{"compound": "Na4Cd3PuO8", "space_group": "R-3m", "method": "r2SCAN meta-GGA", "electron density-of-states effective mass [m_0]": 6.5, "effective DOS Nc (T = 300 K) [cm⁻³]": 4.2e+20, "splitting between the lowest CB and the next like-spin CB [eV]": 0.00, "energy offset to the CBM of the other spin channel [eV]": 0.70, "hole effective mass mh* [m_0]": 8.4, "hole DOS mass mdh [m_0]": 12}
{"compound": "Mg2PBr", "space_group": "R-3m", "method": "r2SCAN meta-GGA", "electron density-of-states effective mass [m_0]": 0.72, "effective DOS Nc (T = 300 K) [cm⁻³]": 1.5e+19, "gap to the next-higher conduction band [eV]": 1.33, "hole effective mass mh* [m_0]": 0.78, "hole DOS mass mdh [m_0]": 2.5, "effective valence band density of states (300 K) [cm⁻³]": 9.7e+19}
{"compound": "Ag3As11", "space_group": "Cm", "method": "r2SCAN+rVV10", "electron density-of-states effective mass [m_0]": 0.23, "effective DOS Nc (T = 300 K) [cm⁻³]": 2.7e+18, "gap to the next-higher conduction band [eV]": 0.65, "hole effective mass mh* [m_0]": 0.45, "hole DOS mass mdh [m_0]": 0.56, "effective valence band density of states (300 K) [cm⁻³]": 1e+19}
{"compound": "DyWO4Br", "space_group": "P-1", "method": "r2SCAN meta-GGA", "electron density-of-states effective mass [m_0]": 1.6, "effective DOS Nc (T = 300 K) [cm⁻³]": 5.1e+19, "gap to the next-higher conduction band [eV]": 0.17, "hole effective mass mh* [m_0]": 1.2, "hole DOS mass mdh [m_0]": 5.7, "effective valence band density of states (300 K) [cm⁻³]": 3.5e+20}
{"compound": "Au3InTiTe4", "space_group": "P-43m", "method": "r2SCAN+rVV10", "electron density-of-states effective mass [m_0]": 4.7, "effective DOS Nc (T = 300 K) [cm⁻³]": 2.5e+20, "gap to the next-higher conduction band [eV]": 0.12, "hole effective mass mh* [m_0]": 0.55, "hole DOS mass mdh [m_0]": 1.2, "effective valence band density of states (300 K) [cm⁻³]": 3.2e+19}
{"compound": "CH3Cl", "space_group": "Cmc21", "method": "r2SCAN+rVV10", "electron density-of-states effective mass [m_0]": 1.5, "effective DOS Nc (T = 300 K) [cm⁻³]": 4.6e+19, "gap to the next-higher conduction band [eV]": 0.91, "hole effective mass mh* [m_0]": 3.0, "hole DOS mass mdh [m_0]": 8.4, "effective valence band density of states (300 K) [cm⁻³]": 6.1e+20}
{"compound": "Tl3MnSb2S6", "space_group": "P-1", "method": "r2SCAN meta-GGA", "electron density-of-states effective mass [m_0]": 1.9, "effective DOS Nc (T = 300 K) [cm⁻³]": 6.7e+19, "splitting between the lowest CB and the next like-spin CB [eV]": 0.98, "hole effective mass mh* [m_0]": 0.83, "hole DOS mass mdh [m_0]": 1.6, "effective valence band density of states (300 K) [cm⁻³]": 5e+19}
{"compound": "Li4RhZrO6", "space_group": "C2", "method": "r2SCAN meta-GGA", "electron density-of-states effective mass [m_0]": 9.5, "effective DOS Nc (T = 300 K) [cm⁻³]": 7.4e+20, "splitting between the lowest CB and the next like-spin CB [eV]": 2.34, "energy offset to the CBM of the other spin channel [eV]": 2.05, "hole effective mass mh* [m_0]": 4.9, "hole DOS mass mdh [m_0]": 4.1}
{"compound": "Na3Ce2ScSe6", "space_group": "C2/m", "method": "r2SCAN+rVV10", "electron density-of-states effective mass [m_0]": 1.3, "effective DOS Nc (T = 300 K) [cm⁻³]": 3.9e+19, "splitting between the lowest CB and the next like-spin CB [eV]": 0.16, "hole DOS mass mdh [m_0]": 35, "effective valence band density of states (300 K) [cm⁻³]": 5.2e+21, "valence-band separation Ev1 − Ev2 within the VBM spin channel [eV]": 1.52}
{"compound": "Co2FeSnO6", "space_group": "R3", "method": "r2SCAN+U", "electron density-of-states effective mass [m_0]": 12, "effective DOS Nc (T = 300 K) [cm⁻³]": 1.1e+21, "splitting between the lowest CB and the next like-spin CB [eV]": 0.08, "energy offset to the CBM of the other spin channel [eV]": 0.44, "hole effective mass mh* [m_0]": 3.1, "hole DOS mass mdh [m_0]": 5.6}
{"compound": "W3MoSe2S6", "space_group": "P3m1", "method": "r2SCAN+rVV10", "electron density-of-states effective mass [m_0]": 1.3, "effective DOS Nc (T = 300 K) [cm⁻³]": 3.7e+19, "gap to the next-higher conduction band [eV]": 0.34, "hole effective mass mh* [m_0]": 0.85, "hole DOS mass mdh [m_0]": 0.92, "effective valence band density of states (300 K) [cm⁻³]": 2.2e+19}
{"compound": "CsScP2Se3S4", "space_group": "C2", "method": "r2SCAN+rVV10", "electron density-of-states effective mass [m_0]": 0.88, "effective DOS Nc (T = 300 K) [cm⁻³]": 2.1e+19, "gap to the next-higher conduction band [eV]": 0.52, "hole effective mass mh* [m_0]": 1.9, "hole DOS mass mdh [m_0]": 3.1, "effective valence band density of states (300 K) [cm⁻³]": 1.4e+20}
{"compound": "Ag2ZnF5", "space_group": "Cc", "method": "r2SCAN meta-GGA", "electron density-of-states effective mass [m_0]": 7.7, "effective DOS Nc (T = 300 K) [cm⁻³]": 5.4e+20, "splitting between the lowest CB and the next like-spin CB [eV]": 0.00, "energy offset to the CBM of the other spin channel [eV]": 2.02, "hole effective mass mh* [m_0]": 9.0, "hole DOS mass mdh [m_0]": 8.6}
{"compound": "Rb4MgAs2", "space_group": "R-3m", "method": "r2SCAN+rVV10", "electron density-of-states effective mass [m_0]": 0.23, "effective DOS Nc (T = 300 K) [cm⁻³]": 2.8e+18, "gap to the next-higher conduction band [eV]": 2.28, "hole effective mass mh* [m_0]": 3.3, "hole DOS mass mdh [m_0]": 7.2, "effective valence band density of states (300 K) [cm⁻³]": 4.9e+20}
{"compound": "RbSeH", "space_group": "P21/m", "method": "r2SCAN+rVV10", "electron density-of-states effective mass [m_0]": 0.36, "effective DOS Nc (T = 300 K) [cm⁻³]": 5.4e+18, "gap to the next-higher conduction band [eV]": 0.44, "hole effective mass mh* [m_0]": 1.7, "hole DOS mass mdh [m_0]": 2.1, "effective valence band density of states (300 K) [cm⁻³]": 7.7e+19}
{"compound": "Pb6Sb2O13", "space_group": "Imm2", "method": "r2SCAN meta-GGA", "electron density-of-states effective mass [m_0]": 0.39, "effective DOS Nc (T = 300 K) [cm⁻³]": 6.1e+18, "gap to the next-higher conduction band [eV]": 0.77, "hole effective mass mh* [m_0]": 4.1, "hole DOS mass mdh [m_0]": 9.3, "effective valence band density of states (300 K) [cm⁻³]": 7.1e+20}